Calculated properties

When CeEr3S6 [#11] is calculated with r²SCAN, the net magnetic moment excluding Er 4f moments is 1 μB per formula unit and the magnetic polarization J without the 4f moments of erbium is 0.050 T.